With r²SCAN, we obtain for the ruthenium zirconium nitride RuZrN$_{2}$ [#187] a cell volume V (Z = 1) of 44.30 Å³.

With DFT-LDA, we obtain for Na$_{2}$TlPS$_{4}$ [#121] a cell volume V (Z = 2) of 367.0 Å³.